Computed values

melt-quenched amorphous Zr2Al2O7 by r2SCAN+rVV10 (remark: a learned potential made the glass) => mass density 4.60 g/cm3
Lu3Sc5Ni8 [Pm-3m] by DFT (r2SCAN) => density ρ 7.75 g/cm3, ΔE vs. competing phases 23 meV per atom, atomization energy per atom 4.83 eV atom⁻¹, total DOS at the Fermi energy 0.64 per eV per atom
beta-V2N [P-31m] by DFT (r2SCAN) => density ρ 6.21 g/cm3, ΔE vs. competing phases -119 meV per atom, atomization energy per atom 5.80 eV atom⁻¹, total DOS at the Fermi energy 0.51 per eV per atom [observed: density = 5.99 g/cm³]
amorphous Sb39Ag5Se56 by r2SCAN+rVV10 (remark: a learned potential made the glass) => density ρ 5.41 g/cm3
BaMg2Cd4 [I4/mmm] by DFT (r2SCAN) => density ρ 5.99 g/cm3, ΔE vs. competing phases -6 meV per atom, atomization energy per atom 1.65 eV atom⁻¹, total DOS at the Fermi energy 0.32 per eV per atom
Rb4IrO4 [C2/m] by DFT (r2SCAN) => density ρ 5.146 g/cm3, average nearest-neighbor distance ⟨dNN⟩ 2.322 Å, lattice parameter a 9.687 Å, unit-cell parameter b 6.519 Å, cell parameter along the c axis 6.380 Å, conventional unit cell angle β 106.7 deg
PuGaSn [P6/mmm], 1 + 1 superlattice by DFT (PBEsol) => density ρ 10.84 g/cm3, average nearest-neighbor distance ⟨dNN⟩ 2.901 Å, lattice parameter a 4.878 Å, cell parameter along the c axis 6.430 Å, mean nearest-neighbour (NN) distance of gallium for a coordination number of 3 2.816 Å, mean nearest-neighbour (NN) distance of tin for a coordination number of 3 2.816 Å
Tb2InGe2 [P4/mbm] by DFT (r2SCAN) => density ρ 8.43 g/cm3, ΔE vs. competing phases -6 meV per atom, total DOS at the Fermi energy 0.44 per eV per atom
Pt2Au2ZrO5 [P-3m1] by DFT (r2SCAN) => density ρ 11.12 g/cm3, ΔE vs. competing phases 182 meV per atom, atomization energy per atom 5.05 eV atom⁻¹, total DOS at the Fermi energy 0.13 per eV per atom
CsTa4Si8N16 [P-6m2] by r2SCAN+rVV10 => density ρ 5.68 g/cm3, ΔE vs. competing phases 53 meV per atom, atomization energy per atom 6.43 eV atom⁻¹
Sr3FeWO7 [I4mm] by r2SCAN+U => density ρ 6.27 g/cm3, ΔE vs. competing phases 62 meV per atom
Y2HfC2 [P-3m1] by r2SCAN+D4 => density ρ 6.93 g/cm3, total DOS at the Fermi energy 0.242 per eV per atom
VSbO5 [P41212] by r2SCAN+U => density ρ 3.86 g/cm3, ΔE vs. competing phases -39 meV per atom
HgGeS [P21/m] by r2SCAN+rVV10 => density ρ 6.96 g/cm3, ΔE vs. competing phases 79 meV per atom, atomization energy per atom 2.73 eV atom⁻¹
SrAl2Sb2O7 [R32] by DFT (r2SCAN) => density ρ 4.26 g/cm3, ΔE vs. competing phases 25 meV per atom, atomization energy per atom 5.35 eV atom⁻¹
melt-quenched amorphous In18.3Zn13Ge9.4O59.3 by r2SCAN+rVV10 (remark: a learned potential made the glass) => density ρ 5.89 g/cm3
BAl3P3Sb [Amm2] by DFT (r2SCAN) => density ρ 3.169 g/cm3, average nearest-neighbor distance ⟨dNN⟩ 2.220 Å, lattice parameter a 3.831 Å, unit-cell parameter b 7.653 Å, cell parameter along the c axis 10.95 Å, ⟨dNN⟩ (B site, 4-fold coordination) 2.187 Å
SbO2 [Pna21] by DFT (r2SCAN) => density ρ 6.53 g/cm3, ΔE vs. competing phases -83 meV per atom, atomization energy per atom 4.24 eV atom⁻¹ [observed: density = 6.5 g/cm³ (cervantite, typical value for natural mineral); SbO2 (phase not stated): cohesive energy = 4.1853 eV per atom (0 K)]
Mn2Ge [Fm-3m] by DFT (r2SCAN) => density ρ 5.70 g/cm3, ΔE vs. competing phases 37 meV per atom, atomization energy per atom 3.59 eV atom⁻¹
Zn2MnSnO6 [Pc] by r2SCAN+U+rVV10 => density ρ 6.14 g/cm3, ΔE vs. competing phases 51 meV per atom
ZnGaAlO4 [Imma] by DFT (r2SCAN) => density ρ 5.44 g/cm3, ΔE vs. competing phases 8 meV per atom, atomization energy per atom 5.20 eV atom⁻¹
FePdSnGeS4 [P-1] by r2SCAN+rVV10 => density ρ 4.94 g/cm3, ΔE vs. competing phases 249 meV per atom, atomization energy per atom 3.94 eV atom⁻¹, total DOS at the Fermi energy 0.23 per eV per atom
Sn2RuSe6 [P21/m] by r2SCAN+rVV10 => density ρ 6.20 g/cm3, ΔE vs. competing phases 59 meV per atom, atomization energy per atom 3.73 eV atom⁻¹
MnCoAsF [P4mm] by r2SCAN+rVV10 => density ρ 6.34 g/cm3, ΔE vs. competing phases 86 meV per atom, atomization energy per atom 4.29 eV atom⁻¹, total DOS at the Fermi energy 0.29 per eV per atom